Calculated properties

TASK gives MnO (Cmc21) (-3% biaxial strain in the (001) plane) a magnetic moment of 0.00 Bohr magnetons per atom.
r²SCAN+U gives monoclinic FeTi4(PO4)6 (C2) a magnetic moment of 0.11 Bohr magnetons per atom.
r2SCAN gives rhombohedral Li4Y3PuSe8 (R-3m) a magnetic moment of 0.00 Bohr magnetons per atom.
r2SCAN gives Gd3AgSiS7 (P63) a magnetic moment of 0.58 Bohr magnetons per atom.
HSE06+D3 gives ZnSiSb2 (I-42d) a magnetic moment of 0.00 Bohr magnetons per atom.
r²SCAN+rVV10 predicts that trigonal NaInNpCl6 (P-31c) has a magnetic moment of 0.33 Bohr magnetons per atom.
r2SCAN predicts that monoclinic SrMgB2O5 (P21/c) has a magnetic moment of 0.00 Bohr magnetons per atom.
r²SCAN+rVV10 gives orthorhombic Sc2GeS5 (Pmm2) a magnetic moment of 0.00 Bohr magnetons per atom.
r²SCANh predicts that monoclinic Mg2RuCl6 (C2/m) has a magnetic moment of 0.00 Bohr magnetons per atom.
r²SCAN+U gives monoclinic Ra3Y2Cu2PtO10 (C2/m) a magnetic moment of 0.00 Bohr magnetons per atom.
r2SCAN predicts that cubic CsBePO3F2 (P213) has a magnetic moment of 0.00 Bohr magnetons per atom.
r²SCAN+rVV10 predicts that cubic La3SnI3 (I4132) has a magnetic moment of 0.00 Bohr magnetons per atom.
r²SCAN+U+rVV10 predicts that monoclinic Tl2V3Br8 (C2/m) has a magnetic moment of 0.23 Bohr magnetons per atom.
r2SCAN predicts that tetragonal Ni4BeSi (P4mm) (remark: the magnetic order is undecided) has a magnetic moment of 0.05 Bohr magnetons per atom.
r2SCAN gives cubic W3Al (Pm-3n) a magnetic moment of 0.00 Bohr magnetons per atom.
r2SCAN predicts that tetragonal Sc5NiRh4 (P4/mmm) has a magnetic moment of 0.00 Bohr magnetons per atom.